Computed values

monoclinic CoCrP$_2$ [P2$_1$/m] | DFT-r2SCAN | ω$_p$: 2.63 eV | root mean square (RMS) electron velocity on the Fermi surface: 2.55 ×10⁵ m/s | electrical resistivity times electron MFP: 19.9 ×10⁻¹⁶ Ω m² | minimum plasma frequency: 2.02 eV | Drude plasma energy (maximum over directions): 3.46 eV | ρλ along the most favorable axis: 10.9 ×10⁻¹⁶ Ω m²
hexagonal NiHfC [P$\bar{6}$2m] | DFT-r2SCAN | ω$_p$: 1.67 eV | root mean square (RMS) electron velocity on the Fermi surface: 3.36 ×10⁵ m/s | electrical resistivity times electron MFP: 66.1 ×10⁻¹⁶ Ω m² | minimum plasma frequency: 1.30 eV | Drude plasma energy (maximum over directions): 2.23 eV | ρλ along the most favorable axis: 43.1 ×10⁻¹⁶ Ω m²
tetragonal Pd$_9$Mn$_2$Mg [P4/mmm] | DFT-r2SCAN | ω$_p$: 4.26 eV | root mean square (RMS) electron velocity on the Fermi surface: 3.40 ×10⁵ m/s | electrical resistivity times electron MFP: 11.4 ×10⁻¹⁶ Ω m² | minimum plasma frequency: 3.49 eV | Drude plasma energy (maximum over directions): 4.60 eV | ρλ along the most favorable axis: 9.82 ×10⁻¹⁶ Ω m²
cubic InAuAg$_2$ [F$\bar{4}$3m] | DFT-r2SCAN | ω$_p$: 8.38 eV | root mean square (RMS) electron velocity on the Fermi surface: 13.8 ×10⁵ m/s | electrical resistivity times electron MFP: 9.71 ×10⁻¹⁶ Ω m²
orthorhombic IrBaAs$_2$ [Cmcm] | DFT-r2SCAN | ω$_p$: 3.66 eV | root mean square (RMS) electron velocity on the Fermi surface: 5.81 ×10⁵ m/s | electrical resistivity times electron MFP: 22.3 ×10⁻¹⁶ Ω m² | minimum plasma frequency: 2.87 eV | Drude plasma energy (maximum over directions): 4.63 eV | ρλ along the most favorable axis: 15.3 ×10⁻¹⁶ Ω m²
tetragonal Zn$_5$Sr$_4$Ba [P4/mmm] | DFT-r2SCAN | ω$_p$: 4.41 eV | root mean square (RMS) electron velocity on the Fermi surface: 5.97 ×10⁵ m/s | electrical resistivity times electron MFP: 16.5 ×10⁻¹⁶ Ω m² | minimum plasma frequency: 3.86 eV | Drude plasma energy (maximum over directions): 4.66 eV | ρλ along the most favorable axis: 14.0 ×10⁻¹⁶ Ω m²
Sc4Pt2AgGa [R-3m] | DFT-r2SCAN | ω$_p$: 4.34 eV | root mean square (RMS) electron velocity on the Fermi surface: 4.95 ×10⁵ m/s | electrical resistivity times electron MFP: 13.3 ×10⁻¹⁶ Ω m² | minimum plasma frequency: 4.14 eV | Drude plasma energy (maximum over directions): 4.44 eV | ρλ along the most favorable axis: 12.8 ×10⁻¹⁶ Ω m²
Y2CmN3 [P-3m1] | DFT-r2SCAN | ω$_p$: 1.16 eV | root mean square (RMS) electron velocity on the Fermi surface: 4.68 ×10⁵ m/s | electrical resistivity times electron MFP: 192 ×10⁻¹⁶ Ω m² | minimum plasma frequency: 1.08 eV | Drude plasma energy (maximum over directions): 1.19 eV | ρλ along the most favorable axis: 184 ×10⁻¹⁶ Ω m²